Computed values

compound, space group, case, method, remark, result
praseodymium metaphosphate, C222_1, -, DFT-r2SCAN, -, elastic constant (C11) 174 GPa; elastic constant (C12) 67.6 GPa; elastic constant (C13) 29.5 GPa; elastic constant (C22) 156 GPa; elastic constant (C23) 12.5 GPa; elastic constant (C33) 131 GPa
Al3Mn2Ru, P4/mmm, -, SevenNet-l3i5 (machine-learned potential), -, lowest optical phonon at the zone centre (negative if imaginary) 117.4 cm⁻¹
CsRbLi2Se2, P4mm, -, AM05, -, static dielectric constant 9.2
GaInMgO4, R3m, -, DFT-r2SCAN, -, net magnetic moment 0.00 μB/atom
HfPtSSe3, Pm, -, rVV10, -, formation energy -0.81 eV/atom
Ga2S2SeTeTl2, Pm, -, DFT-PBEsol, -, formation energy -0.30 eV/atom
GaGeLiO4, R-3, -, DFT-r2SCAN, -, "electrons per atom (filled shells, Ga 4s) 0.5; band centre from the valence band top (filled shells, Ga 4s) -5.24 eV; electrons per atom (filled shells, Ga 4p) 0.8; band centre from the valence band top (filled shells, Ga 4p) -3.06 eV; electrons per atom (filled shells, Ge 4s) 0.5; band centre from the valence band top (filled shells, Ge 4s) -7.52 eV"
As4HfNi2Pd2TiZr, Pm, -, DFT-r2SCAN, -, states at Fermi level with spin-orbit coupling 0.12 per eV per atom
Ni5Ti, Cmmm, -, DFT-HSE06, -, volume 11.1 Å³/atom
SSeTeZr, P2_1/m, -, DFT-HSE06, -, calculated least direct gap 0.52 eV; calculated band gap with spin-orbit coupling 0.27 eV; calculated least direct gap with spin-orbit coupling 0.57 eV
B2Fe5Si, I4/mcm, T = 600 K, DFT-r2SCAN, -, median free path (heat carriers) 22 nm; median speed (heat carriers) 3.7 km/s; median lifetime (heat carriers) 6.1 ps
Se3TeZn4, P-43m, free holes, PBEsol on HSE06 bands + spin-orbit coupling, -, highest phonon energy 30 meV
Sc0.75Mn0.25CoSi, Pnma, statistically disordered mixed crystal, DFT-r2SCAN, -, mixing energy 25.5 meV/atom; interaction parameter 0.408 eV per shared site; density 5.34 g/cm³; volume above Vegard's law 0.5 %
LiN3, C2/m, "S on N's site, site 4i at 0.38 0 0.26, in equilibrium with the phases into which the crystal would decompose", r2SCAN with HSE06 band edges, further charges may be stable, formation energy with Fermi level in mid gap 4.34 eV
LaN2, C2/c, -, DFT-r2SCAN, -, states at the Fermi level 0.50 per eV per atom
KSe3, C2, -, r2SCAN+rVV10, has imaginary modes, most imaginary phonon frequency -11 cm-1; highest phonon frequency 262 cm-1; highest longitudinal phonon frequency at gamma 261 cm-1